Formula & Symmetry & Theory & Remark & Result \\
\hline
neodymium samarium gallium oxide (NdSmGa$_2$O$_6$) & No. 11 & r2SCAN & - & conventional cell volume (20 atoms) 229.2 Å³ \\
Lu2W3O12 & Ia-3d & r2SCAN & - & unit cell volume (Z = 8) 2498 Å³; volume per atom 18.37 Å³ \\
LuAlO3 & R3c & vdW-DF-C09 & - & unit-cell volume (hexagonal axes) 300.4 Å³; number of formula units Z 6; volume per atom 10.01 Å³ \\
yttrium tungsten nitride (YWN$_3$) & No. 62 & HSE06 & - & cell volume (Z = 4) 295.0 Å³; volume per atom 14.75 Å³ \\
In4GaAsSb4 & Imm2 & r2SCAN+D4 & - & unit-cell volume 643.4 Å³; number of formula units Z 2 \\
InGa3P2Sb2 & Cmm2 & PBEsol & - & unit cell volume 407.3 Å³; number of formula units Z 2; volume per atom 25.46 Å³ \\
intermetallic Au$_2$Sn & No. 36 & PET-OMat-S (machine-learned potential) & - & unit cell volume (Z = 4) 256.7 Å³ \\
zirconium tantalum titanium silicide (ZrTaTiSi$_6$) & No. 3 & BLYP & - & volume of the conventional unit cell 144.2 Å³; number of formula units Z 1 \\
VOF$_3$ & No. 76 & r2SCAN & - & conventional cell volume (Z = 4) 246.4 Å³ \\
intermetallic VFe$_2$Pt$_6$ & No. 69 & PBEsol & doubtful & volume of the conventional unit cell 503.2 Å³; number of atoms in the cell 36; volume per atom 13.98 Å³ \\
Na2Zn3O4 & C2/m & r2SCAN & - & unit cell volume (36 atoms) 445.3 Å³ \\
CuAu-ordered CuInS2 & P-4m2 & r2SCAN+rVV10 & - & volume of the conventional unit cell (4 atoms) 83.80 Å³ \\
intermetallic MgTaRh$_2$ & No. 225 & r2SCAN & - & unit cell volume 244.1 Å³; number of formula units Z 4 \\
anti-NiAs-type NbN & - & PBE & - & conventional cell volume 43.74 Å³; number of atoms in the cell 4 \\
Sc2ZrRu3 & P-3m1 & r2SCAN & - & unit-cell volume 199.1 Å³; number of formula units Z 2; volume per atom 16.59 Å³ \\
VCsB$_2$O$_6$ & No. 36 & r2SCAN & - & volume of the conventional unit cell (Z = 4) 666.0 Å³ \\